{"formula": "Tl4Sn3O8", "sg": "P-3m1", "case": "carriers: holes", "xc": "HSE06", "HSE06 hole effective mass along the lightest direction [m_e]": 1.39, "largest principal hole effective mass (HSE06) [m_e]": 5.28, "m*_DOS,h (HSE06) [m_e]": 4.41, "assured HSE06 hole DOS effective mass [m_e]": 4.41, "p-type Fermi surface complexity factor calculated with the HSE06 hybrid functional": 2, "assured Nv*K* for holes (HSE06)": 2}